SrNaB<sub>12</sub> (space group Fm-3m); r2SCAN; cell volume (Z = 4): 579.0 Å³; volume per atom: 10.34 Å³
Zn<sub>2</sub>CaS<sub>2</sub>Se (space group P3m1); PBEsol+D3(BJ); cell volume (Z = 1): 137.2 Å³
C11b Pd<sub>2</sub>Hf; PET-OMat-S (machine-learned potential); cell volume (6 atoms): 102.9 Å³
LiPrW2O8 (space group P-1); HSE06; cell volume (24 atoms): 317.8 Å³
potassium tetrachloroferrate(III) (KFeCl<sub>4</sub>) (space group C2); r²SCAN+U+rVV10; cell volume (Z = 4): 659.8 Å³; volume per atom: 27.49 Å³
Sn2Ge2Si3 (space group R3m); r2SCAN; cell volume (hexagonal axes): 1042 Å³; number of atoms in the cell: 42; volume per atom: 24.82 Å³
ordered Sc<sub>0.5</sub>Al<sub>0.5</sub>N (space group Cm); r²SCAN+D3(BJ); cell volume (24 atoms): 234.8 Å³
Hf<sub>6</sub>B<sub>3</sub>Te<sub>4</sub> (space group R-3m); r²SCAN+rVV10; cell volume (hexagonal axes): 779.6 Å³; number of formula units Z: 3
Pb<sub>3</sub>BaSe<sub>4</sub> (space group Pm-3m); LDA; cell volume (8 atoms): 234.4 Å³; volume per atom: 29.30 Å³
MoVN (space group P4/nmm); PET-MAD-S 1.6 (machine-learned potential); cell volume (Z = 2): 66.37 Å³
SrGeF (space group R-3m); r2SCAN; cell volume (hexagonal axes): 375.1 Å³; number of formula units Z: 6; volume per atom: 20.84 Å³
lanthanum hexaboride (LaB<sub>6</sub>) (space group Pm-3m); r²SCAN+rVV10; cell volume (Z = 1): 71.35 Å³
Cd<sub>2</sub>Th (space group P6/mmm); PBEsol; cell volume: 73.32 Å³; number of atoms in the cell: 3
2H-WSSe (space group P6<sub>3</sub>mc); vdW-DF-cx; cell volume: 114.9 Å³; number of atoms in the cell: 6
L21 InTiNi<sub>2</sub>; r2SCAN; cell volume (Z = 4): 223.2 Å³
Pd<sub>6</sub>Sc<sub>5</sub>Ca (space group P4/mmm); r2SCAN; cell volume: 222.0 Å³; number of formula units Z: 1